{"compound": "BiFeO3", "space_group": "Pm-3m", "method": "PW91", "remark": "another spin order may be lower", "magnetic moment [μB/formula unit]": 2.89}
{"compound": "S3SeV2", "space_group": "P3m1", "method": "r2SCAN+D3(BJ)", "remark": "another spin order may be lower", "total magnetic moment [μB/formula unit]": 1.91}